In₅As₄Sb (R3m) / GAM / unit cell volume (hexagonal axes) 974.3 Å³ / number of formula units Z 3
SrMg2Pd (Cmcm) / BEEF-vdW / unit cell volume 414.8 Å³ / number of atoms in the cell 16
Au3SF2 (Immm) / vdW-DF2 / unit cell volume (Z = 2) 228.3 Å³
rhombohedral BiI₃ (R3̄) / r2SCAN+D4 / unit cell volume (hexagonal axes, Z = 6) 1060 Å³ / volume per atom 44.15 Å³
Fr₂NiH₄ (I4/mmm) / HSE06 / unit cell volume 344.8 Å³ / number of atoms in the cell 14
Cu₂NiSi (F4̄3m) / r²SCAN / unit cell volume (16 atoms) 178.4 Å³ / volume per atom 11.15 Å³
GeSi₂ (Cm) / PET-OMat-S (machine-learned potential) / unit cell volume (24 atoms) 513.5 Å³ / volume per atom 21.40 Å³
Ba₂TiTaO₆ (Fm3̄m) / PBEsol / unit cell volume (40 atoms) 522.7 Å³ / volume per atom 13.07 Å³